First-principles data

Q: What does DFT-r2SCAN give for Ni6PdPt5 in Immm?
A: The electrons per atom (filled shells, Ni 3d) is 8.7, the band centre from the Fermi level (filled shells, Ni 3d) is -2.02 eV, the electrons per atom (filled shells, Pd 4d) is 9.3, the band centre from the Fermi level (filled shells, Pd 4d) is -3.37 eV, the electrons per atom (filled shells, Pt 5d) is 9.0 and the band centre from the Fermi level (filled shells, Pt 5d) is -3.71 eV.

Task: estimate the DFT-r2SCAN result for bismuth tetroxide in C2/c.
Answer: electrons per atom (filled shells, Bi 6s) 1.4, band centre from the valence band top (filled shells, Bi 6s) -8.27 eV, electrons per atom (filled shells, Bi 6p) 1.2, band centre from the valence band top (filled shells, Bi 6p) -3.50 eV, electrons per atom (filled shells, O 2p) 5.0 and band centre from the valence band top (filled shells, O 2p) -2.00 eV

Task: estimate the r2SCAN+U result for Ca4Mn2Al2O11 in Fmmm.
Answer: electrons per atom (filled shells, Mn 3d) 4.8, band centre from the valence band top (filled shells, Mn 3d) -4.97 eV, electrons per atom (filled shells, Al 3p) 0.7, band centre from the valence band top (filled shells, Al 3p) -4.44 eV, electrons per atom (filled shells, O 2p) 5.2 and band centre from the valence band top (filled shells, O 2p) -3.27 eV

Task: estimate the r2SCAN+U result for Li4Cu3Mn(PO4)4 in Pm.
Answer: electrons per atom (filled shells, Cu 3d) 9.2, band centre from the valence band top (filled shells, Cu 3d) -4.36 eV, electrons per atom (filled shells, Mn 3d) 5.2, band centre from the valence band top (filled shells, Mn 3d) -2.15 eV, electrons per atom (filled shells, P 3p) 1.1 and band centre from the valence band top (filled shells, P 3p) -6.56 eV

Q: What does DFT-r2SCAN give for Pt3Zn4 in R-3m?
A: The electrons per atom (filled shells, Pt 5d) is 9.4, the band centre from the Fermi level (filled shells, Pt 5d) is -3.34 eV, the electrons per atom (filled shells, Zn 3d) is 10 and the band centre from the Fermi level (filled shells, Zn 3d) is -7.23 eV.

Q: What does DFT-r2SCAN give for Ti6VSb2 in P-62m?
A: The electrons per atom (filled shells, Sb 5p) is 3.8 and the band centre from the Fermi level (filled shells, Sb 5p) is -3.86 eV.

Q: What does DFT-r2SCAN give for ScNbGe in P4/nmm?
A: The electrons per atom (filled shells, Ge 4p) is 3.2 and the band centre from the Fermi level (filled shells, Ge 4p) is -2.77 eV.

Task: estimate the DFT-r2SCAN result for CmWN3 in Ama2.
Answer: electrons per atom (filled shells, Cm 6d) 1.3, band centre from the valence band top (filled shells, Cm 6d) -2.98 eV, electrons per atom (filled shells, Cm 5f) 7.1, band centre from the valence band top (filled shells, Cm 5f) -1.68 eV, electrons per atom (filled shells, W 5d) 3.4 and band centre from the valence band top (filled shells, W 5d) -4.03 eV

Q: What does DFT-r2SCAN give for Sc3Ru2Ga4 in C2/m?
A: The electrons per atom (filled shells, Ga 4p) is 2.3 and the band centre from the Fermi level (filled shells, Ga 4p) is -2.77 eV.

Task: estimate the DFT-r2SCAN result for HfMnSb2 in P-3m1.
Answer: electrons per atom (filled shells, Hf 5d) 3.1, band centre from the Fermi level (filled shells, Hf 5d) -2.58 eV, electrons per atom (filled shells, Mn 3d) 5.5, band centre from the Fermi level (filled shells, Mn 3d) -3.47 eV, electrons per atom (filled shells, Sb 5s) 1.6 and band centre from the Fermi level (filled shells, Sb 5s) -9.82 eV

Q: What does DFT-r2SCAN give for Ca2AgAu4Ga3 in P-4m2?
A: The electrons per atom (filled shells, Ga 4p) is 2.7 and the band centre from the Fermi level (filled shells, Ga 4p) is -3.14 eV.

Q: What does DFT-r2SCAN give for Ti27CuP16 in Cm?
A: The electrons per atom (filled shells, Ti 3d) is 3.0, the band centre from the Fermi level (filled shells, Ti 3d) is -1.84 eV, the electrons per atom (filled shells, Cu 3d) is 9.6, the band centre from the Fermi level (filled shells, Cu 3d) is -4.00 eV, the electrons per atom (filled shells, P 3p) is 3.9 and the band centre from the Fermi level (filled shells, P 3p) is -4.17 eV.

Task: estimate the DFT-r2SCAN result for CrGa2 in P4/mmm.
Answer: electrons per atom (filled shells, Cr 3d) 5.2, band centre from the Fermi level (filled shells, Cr 3d) -2.70 eV, electrons per atom (filled shells, Ga 4s) 1.1, band centre from the Fermi level (filled shells, Ga 4s) -7.04 eV, electrons per atom (filled shells, Ga 4p) 2.1 and band centre from the Fermi level (filled shells, Ga 4p) -3.80 eV

Task: estimate the r2SCAN+rVV10 result for C16H17ClN2O3 in P-1.
Answer: electrons per atom (filled shells, N 2p) 3.6, band centre from the valence band top (filled shells, N 2p) -5.83 eV, electrons per atom (filled shells, Cl 3p) 5.0 and band centre from the valence band top (filled shells, Cl 3p) -4.36 eV

Task: estimate the DFT-r2SCAN result for Mg4Au5Al in P4/mmm.
Answer: electrons per atom (filled shells, Au 5d) 9.8, band centre from the Fermi level (filled shells, Au 5d) -5.28 eV, electrons per atom (filled shells, Al 3p) 2.6 and band centre from the Fermi level (filled shells, Al 3p) -4.76 eV

Task: estimate the r2SCAN+rVV10 result for Eu3CdO in Pm-3m.
Answer: electrons per atom (filled shells, O 2p) 4.8 and band centre from the Fermi level (filled shells, O 2p) -4.73 eV

Task: estimate the r2SCAN+rVV10 result for W2MoTe2Se4 in P3m1.
Answer: electrons per atom (filled shells, Te 5p) 4.1, band centre from the valence band top (filled shells, Te 5p) -3.33 eV, electrons per atom (filled shells, Se 4p) 4.2 and band centre from the valence band top (filled shells, Se 4p) -3.89 eV

Q: What does DFT-r2SCAN give for Ba4Rh3Cu in Pmm2?
A: The electrons per atom (filled shells, Ba 5p) is 6.0, the band centre from the Fermi level (filled shells, Ba 5p) is -13.87 eV, the electrons per atom (filled shells, Rh 4d) is 8.7, the band centre from the Fermi level (filled shells, Rh 4d) is -1.89 eV, the electrons per atom (filled shells, Cu 3d) is 9.8 and the band centre from the Fermi level (filled shells, Cu 3d) is -2.81 eV.

Q: What does DFT-r2SCAN give for Cs2Sn2Ge2O7 in P-3m1?
A: The electrons per atom (filled shells, Ge 4s) is 0.5, the band centre from the valence band top (filled shells, Ge 4s) is -7.92 eV, the electrons per atom (filled shells, Ge 4p) is 1.0, the band centre from the valence band top (filled shells, Ge 4p) is -4.74 eV, the electrons per atom (filled shells, O 2p) is 5.1 and the band centre from the valence band top (filled shells, O 2p) is -3.01 eV.

Q: What does r2SCAN+U give for Ba(VO)2(HSeO3)2(SeO3)2 in P21/c?
A: The electrons per atom (filled shells, Se 4p) is 2.0, the band centre from the valence band top (filled shells, Se 4p) is -6.01 eV, the electrons per atom (filled shells, O 2p) is 4.8 and the band centre from the valence band top (filled shells, O 2p) is -3.87 eV.

Task: estimate the r2SCAN+U result for Y2CuB4O10 in P21/c.
Answer: electrons per atom (filled shells, Y 4d) 1.1, band centre from the valence band top (filled shells, Y 4d) -3.30 eV, electrons per atom (filled shells, Cu 3d) 9.2, band centre from the valence band top (filled shells, Cu 3d) -3.43 eV, electrons per atom (filled shells, B 2p) 1.0 and band centre from the valence band top (filled shells, B 2p) -5.74 eV

Task: estimate the r2SCAN+rVV10 result for Sc3In3ZrSe8 in R-3m.
Answer: electrons per atom (filled shells, Sc 3d) 1.7, electrons per atom (filled shells, In 5s) 1.8, band centre from the Fermi level (filled shells, In 5s) -4.03 eV, electrons per atom (filled shells, In 5p) 1.0, electrons per atom (filled shells, Zr 4d) 2.6 and electrons per atom (filled shells, Se 4p) 4.7

Task: estimate the DFT-r2SCAN result for ScMgIrCu in F-43m.
Answer: electrons per atom (filled shells, Sc 3d) 2.0, band centre from the Fermi level (filled shells, Sc 3d) -2.61 eV, electrons per atom (filled shells, Ir 5d) 8.4, band centre from the Fermi level (filled shells, Ir 5d) -2.61 eV, electrons per atom (filled shells, Cu 3d) 9.8 and band centre from the Fermi level (filled shells, Cu 3d) -3.30 eV

Q: What does DFT-r2SCAN give for InTaO4 in I41md?
A: The electrons per atom (filled shells, In 5s) is 0.5, the band centre from the valence band top (filled shells, In 5s) is -5.16 eV, the electrons per atom (filled shells, In 5p) is 0.6, the band centre from the valence band top (filled shells, In 5p) is -3.44 eV, the electrons per atom (filled shells, Ta 5d) is 2.2 and the band centre from the valence band top (filled shells, Ta 5d) is -3.72 eV.